First-principles data

Q: What does SevenNet-l3i5 (machine-learned potential) give for Tl2TeO2F4 (I4/m, tetragonal)?
A: The V/N is 20 A^3/atom.

Task: estimate the DFT (r2SCAN) result for CoRh2Zn (P4/mmm, tetragonal).
Answer: stiffness matrix element C11 275 GPa, stiffness matrix element C12 176 GPa, stiffness matrix element C13 171 GPa, stiffness matrix element C33 274 GPa, stiffness matrix element C44 118 GPa and stiffness matrix element C66 126 GPa

Task: estimate the MACE-MPA-0 (machine-learned potential) result for CaPtP (I41md, tetragonal).
Answer: E_f -1.2 eV/atom

Task: estimate the r²SCAN+rVV10 result for RbTlZrS3 (P21/m, monoclinic).
Answer: electron affinity of the monolayer 3.27 eV, overall nucleus-to-nucleus thickness of the 2D sheet 9.94 Å, layer strain upon isolation from the bulk 0.0 %, bulk interlayer spacing 10.18 Å and closest interlayer contact distance 3.57 Å

Task: estimate the r²SCAN+U, with HSE06's ε∞ result for CoCrO4 (Cmcm, orthorhombic).
Answer: highest Γ-point phonon frequency including LO–TO splitting 1017 1/cm

Task: estimate the r²SCAN+rVV10 result for CaCl2(110) deposited on As2Se3(010), lattice match 2.
Answer: work of separation (WoS) 0.193 J/m^2, d_min (film–substrate) 3.39 Å and interfacial dipole 0.411 eV

Q: What does r²SCAN+rVV10 give for V7Te12 (C2/m, monoclinic)?
A: The computed fundamental gap including spin–orbit effects is 0.00 eV.

Task: estimate the DFT (r2SCAN) result for Ga5AlSb6 (C222).
Answer: harmonic mean of the directional hole effective masses 0.085 m₀

Q: What does DFT (r2SCAN) give for amorphous Fe50Ta50 (at.%) (remark: a learned potential made the glass)?
A: The harmonic lattice specific heat CV at 500 K is 0.206 J g⁻¹ K⁻¹ and the harmonic lattice specific heat CV at 600 K is 0.208 J g⁻¹ K⁻¹.

Q: What does DFT (r2SCAN) give for In3O3N (R-3m, rhombohedral)?
A: The electron density-of-states effective mass is 0.16 m₀, the conduction band effective density of states Nc at 300 K is 1.6e+18 cm⁻³, the energy separation to the next conduction band is 2.72 eV, the hole effective mass is 2.0 m₀, the mdh* is 3.4 m₀ and the valence-band effective DOS at 300 K is 1.6e+20 cm⁻³.

Q: What does r²SCAN+rVV10 give for PtS2 (R-3m)?
A: The E_hull is 38 meV atom⁻¹, the cohesive energy is 4.50 eV/atom, the calculated density is 6.47 g/cm^3 and the E_form (SOC) is -0.409 eV/atom.
When PtS2 (P-3m1) is measured, the cohesive energy is 4.25 eV per atom (heats of formation), the density is 7.85 g/cm³ (300 K) and the formation enthalpy is -108.8 kJ/mol.

Q: What does DFT (r2SCAN) give for the (100) surface of NiPtSi2 (P21/m) (ending in half a plane of Si over Si and 2 Ni and, on the other side, ending in half a plane of Si over 2 Pt)?
A: The average surface formation energy is 2.08 J/m^2 and the mean surface stress (fxx + fyy)/2 (tension positive) is 2.6 N/m.

Q: What does rev-vdW-DF2 give for NbPtS2Se2 (Pm, monoclinic)?
A: The ⟨dNN⟩ (Nb site, 6-fold coordination) is 2.547 Å.

Q: What does r²SCAN + SOC give for electrons in SrP3 (C2/m) (remark: The undoped crystal's own electrons and holes change the coefficient by 10 μV/K or more up to 10¹⁹ per cm³ at 300 K, up to 10¹⁹ at 600 K and up to 10²⁰ at 900 K, and the second set's often at heavier doping and lower temperature too. Those values, of which some even have their sign reversed, hang on the gap, and on giving electrons and holes the same relaxation time. r2SCAN can close a real gap. HSE06 gives these bands a gap of 0.31 eV)?
A: The peak τ-scaled power factor σS²/τ at 300 K is 5.8 ×10¹⁰ W/(m K² s), the peak τ-scaled power factor σS²/τ at 600 K is 22 ×10¹⁰ W/(m K² s) and the peak τ-scaled power factor σS²/τ at 900 K is 43 ×10¹⁰ W/(m K² s).

Q: What does DFT (r2SCAN) give for τ-Ni23B6?
A: The bulk modulus K is 239 GPa.

Task: estimate the RPA@r²SCAN result for Te2Se (P63mc, hexagonal) (initialized in the P63mc phase).
Answer: E_f 0.1 eV/atom